DFT results

[PBEsol+DMFT] LuCoIrGe2 in I-4m2: electronic heat capacity coefficient γ = 5.685 mJ/(mol K²)